Simulation summary

Task: estimate the PET-OMAD-S (machine-learned potential) result for Mg6GaAl [P4/mmm].
Answer: energy of formation -0.03 eV/atom